Crystal & Symmetry & Functional & Result \\
\hline
tetragonal Sr$_5$GaSi$_2$ & I4/mcm & DFT-r2SCAN & ⟨V$_{Bader}$⟩(Sr) 24.4 Å^3; ⟨V$_{Bader}$⟩(Ga) 64.6 Å^3; ⟨V$_{Bader}$⟩(Si) 41.1 Å^3 \\
K2BaPuBr8 & P2/m & r2SCAN+U & ⟨V$_{Bader}$⟩(K) 23.0 Å^3; ⟨V$_{Bader}$⟩(Ba) 29.8 Å^3; ⟨V$_{Bader}$⟩(Pu) 19.4 Å^3; ⟨V$_{Bader}$⟩(Br) 44.0 Å^3 \\
HfNiZn2 & Cmcm & DFT-r2SCAN & ⟨V$_{Bader}$⟩(Hf) 14.8 Å^3; ⟨V$_{Bader}$⟩(Ni) 14.9 Å^3; ⟨V$_{Bader}$⟩(Zn) 14.6 Å^3 \\
Tl3YU2Te6 & C2/m & r2SCAN+rVV10 & ⟨V$_{Bader}$⟩(Tl) 32.3 Å^3; ⟨V$_{Bader}$⟩(Y) 16.8 Å^3; ⟨V$_{Bader}$⟩(U) 24.5 Å^3; ⟨V$_{Bader}$⟩(Te) 43.4 Å^3 \\
cubic MgTiNiPt & F$\bar{4}$3m & DFT-r2SCAN & ⟨V$_{Bader}$⟩(Mg) 5.0 Å^3; ⟨V$_{Bader}$⟩(Ti) 9.8 Å^3; ⟨V$_{Bader}$⟩(Ni) 16.7 Å^3; ⟨V$_{Bader}$⟩(Pt) 26.7 Å^3 \\
monoclinic Cs$_3$Tm$_2$BiSe$_6$ & C2/m & r2SCAN+rVV10 & ⟨V$_{Bader}$⟩(Cs) 36.6 Å^3; ⟨V$_{Bader}$⟩(Tm) 15.5 Å^3; ⟨V$_{Bader}$⟩(Bi) 23.9 Å^3; ⟨V$_{Bader}$⟩(Se) 36.1 Å^3 \\
hexagonal Zr$_9$Ta$_4$Pt & P6$_3$/mmc & DFT-r2SCAN & ⟨V$_{Bader}$⟩(Zr) 19.6 Å^3; ⟨V$_{Bader}$⟩(Ta) 24.7 Å^3; ⟨V$_{Bader}$⟩(Pt) 29.4 Å^3 \\
Nb3SI4Br3 & P3m1 & r2SCAN+rVV10 & ⟨V$_{Bader}$⟩(Nb) 14.5 Å^3; ⟨V$_{Bader}$⟩(S) 26.1 Å^3; ⟨V$_{Bader}$⟩(I) 38.0 Å^3; ⟨V$_{Bader}$⟩(Br) 31.3 Å^3 \\
C15H17NO3 & P21 & r2SCAN+rVV10 & ⟨V$_{Bader}$⟩(C) 9.4 Å^3; ⟨V$_{Bader}$⟩(H) 6.6 Å^3; ⟨V$_{Bader}$⟩(O) 16.4 Å^3; ⟨V$_{Bader}$⟩(N) 11.0 Å^3 \\
monoclinic PdAu$_2$Sn$_6$ & C2/m & DFT-r2SCAN & ⟨V$_{Bader}$⟩(Pd) 20.9 Å^3; ⟨V$_{Bader}$⟩(Au) 27.9 Å^3; ⟨V$_{Bader}$⟩(Sn) 26.3 Å^3 \\
orthorhombic RaSbO$_2$Br & Cmcm & DFT-r2SCAN & ⟨V$_{Bader}$⟩(Ra) 29.2 Å^3; ⟨V$_{Bader}$⟩(Sb) 21.8 Å^3; ⟨V$_{Bader}$⟩(O) 15.4 Å^3; ⟨V$_{Bader}$⟩(Br) 37.8 Å^3 \\
rhombohedral Pb$_4$LaSb$_3$O$_{13}$ & R3m & DFT-r2SCAN & ⟨V$_{Bader}$⟩(Pb) 22.5 Å^3; ⟨V$_{Bader}$⟩(La) 18.3 Å^3; ⟨V$_{Bader}$⟩(Sb) 9.0 Å^3; ⟨V$_{Bader}$⟩(O) 14.0 Å^3 \\
zincblende copper monochloride & - & DFT-r2SCAN & ⟨V$_{Bader}$⟩(Cu) 14.4 Å^3; ⟨V$_{Bader}$⟩(Cl) 24.0 Å^3 \\
monoclinic Ag$_2$TiV$_2$Se$_6$ & C2/m & DFT-r2SCAN & ⟨V$_{Bader}$⟩(Ag) 19.0 Å^3; ⟨V$_{Bader}$⟩(Ti) 9.8 Å^3; ⟨V$_{Bader}$⟩(V) 10.6 Å^3; ⟨V$_{Bader}$⟩(Se) 27.0 Å^3 \\
trigonal BaSr$_2$Ca$_4$ & P3m1 & DFT-r2SCAN & ⟨V$_{Bader}$⟩(Ba) 49.5 Å^3; ⟨V$_{Bader}$⟩(Sr) 39.8 Å^3; ⟨V$_{Bader}$⟩(Ca) 47.8 Å^3 \\
orthorhombic LiAgCo$_2$F$_8$ & Cmmm & r2SCAN+U & ⟨V$_{Bader}$⟩(Li) 3.2 Å^3; ⟨V$_{Bader}$⟩(Ag) 16.3 Å^3; ⟨V$_{Bader}$⟩(Co) 7.9 Å^3; ⟨V$_{Bader}$⟩(F) 13.8 Å^3 \\
hexagonal ScIr$_3$B$_2$ & P6/mmm & DFT-r2SCAN & ⟨V$_{Bader}$⟩(Sc) 11.3 Å^3; ⟨V$_{Bader}$⟩(Ir) 17.7 Å^3; ⟨V$_{Bader}$⟩(B) 6.4 Å^3 \\
orthorhombic Sr$_2$Zn$_3$Al & Fmmm & DFT-r2SCAN & ⟨V$_{Bader}$⟩(Sr) 20.8 Å^3; ⟨V$_{Bader}$⟩(Zn) 28.4 Å^3; ⟨V$_{Bader}$⟩(Al) 27.4 Å^3 \\
Li4Sc3USe8 & R-3m & DFT-r2SCAN & ⟨V$_{Bader}$⟩(Li) 4.0 Å^3; ⟨V$_{Bader}$⟩(Sc) 11.0 Å^3; ⟨V$_{Bader}$⟩(U) 20.9 Å^3; ⟨V$_{Bader}$⟩(Se) 34.5 Å^3 \\
tetragonal ScRu$_2$Si$_2$ & I4/mmm & DFT-r2SCAN & ⟨V$_{Bader}$⟩(Sc) 11.5 Å^3; ⟨V$_{Bader}$⟩(Ru) 20.0 Å^3; ⟨V$_{Bader}$⟩(Si) 13.4 Å^3 \\
monoclinic UB$_4$O$_8$ & C2/c & r2SCAN+U & ⟨V$_{Bader}$⟩(U) 16.3 Å^3; ⟨V$_{Bader}$⟩(B) 1.1 Å^3; ⟨V$_{Bader}$⟩(O) 11.3 Å^3 \\
monoclinic Ca$_2$Ir$_2$Al$_3$ & C2/m & DFT-r2SCAN & ⟨V$_{Bader}$⟩(Ca) 14.3 Å^3; ⟨V$_{Bader}$⟩(Ir) 38.0 Å^3; ⟨V$_{Bader}$⟩(Al) 11.6 Å^3 \\
orthorhombic SrLa$_2$GeN$_4$ & Cmcm & DFT-r2SCAN & ⟨V$_{Bader}$⟩(Sr) 19.2 Å^3; ⟨V$_{Bader}$⟩(La) 19.1 Å^3; ⟨V$_{Bader}$⟩(Ge) 10.7 Å^3; ⟨V$_{Bader}$⟩(N) 17.4 Å^3 \\
triclinic FeVSe$_3$ & P1 & r2SCAN+rVV10 & ⟨V$_{Bader}$⟩(Fe) 12.7 Å^3; ⟨V$_{Bader}$⟩(V) 10.5 Å^3; ⟨V$_{Bader}$⟩(Se) 28.2 Å^3 \\
orthorhombic Ba$_2$YInTe$_5$ & Cmc2$_1$ & r2SCAN+rVV10 & ⟨V$_{Bader}$⟩(Ba) 28.7 Å^3; ⟨V$_{Bader}$⟩(Y) 16.8 Å^3; ⟨V$_{Bader}$⟩(In) 23.2 Å^3; ⟨V$_{Bader}$⟩(Te) 45.8 Å^3 \\
triclinic C$_{14}$H$_{15}$BrClN$_3$O$_3$ & P$\bar{1}$ & r2SCAN+rVV10 & ⟨V$_{Bader}$⟩(C) 8.5 Å^3; ⟨V$_{Bader}$⟩(H) 6.2 Å^3; ⟨V$_{Bader}$⟩(O) 17.2 Å^3; ⟨V$_{Bader}$⟩(N) 11.7 Å^3; ⟨V$_{Bader}$⟩(Br) 33.7 Å^3; ⟨V$_{Bader}$⟩(Cl) 28.5 Å^3 \\
orthorhombic Er$_3$Pt$_2$Ga$_9$ & Immm & DFT-r2SCAN & ⟨V$_{Bader}$⟩(Er) 16.2 Å^3; ⟨V$_{Bader}$⟩(Pt) 23.1 Å^3; ⟨V$_{Bader}$⟩(Ga) 17.4 Å^3 \\
K3Bi5Cu2S10 & Pnnm & r2SCAN+rVV10 & ⟨V$_{Bader}$⟩(K) 21.2 Å^3; ⟨V$_{Bader}$⟩(Bi) 21.8 Å^3; ⟨V$_{Bader}$⟩(Cu) 14.2 Å^3; ⟨V$_{Bader}$⟩(S) 30.1 Å^3 \\
triclinic Hf$_2$ON$_2$ & P1 & DFT-r2SCAN & ⟨V$_{Bader}$⟩(Hf) 10.7 Å^3; ⟨V$_{Bader}$⟩(O) 12.9 Å^3; ⟨V$_{Bader}$⟩(N) 14.6 Å^3 \\
AgGaO(SO4) & C2/c & DFT-r2SCAN & ⟨V$_{Bader}$⟩(Ag) 17.5 Å^3; ⟨V$_{Bader}$⟩(Ga) 7.7 Å^3; ⟨V$_{Bader}$⟩(S) 3.4 Å^3; ⟨V$_{Bader}$⟩(O) 12.9 Å^3 \\
hexagonal lead monotelluride & P6$_3$/mmc & r2SCAN+rVV10 & ⟨V$_{Bader}$⟩(Pb) 29.0 Å^3; ⟨V$_{Bader}$⟩(Te) 39.9 Å^3 \\
orthorhombic WNi$_5$Pt$_6$ & Immm & DFT-r2SCAN & ⟨V$_{Bader}$⟩(W) 12.2 Å^3; ⟨V$_{Bader}$⟩(Ni) 10.1 Å^3; ⟨V$_{Bader}$⟩(Pt) 16.4 Å^3 \\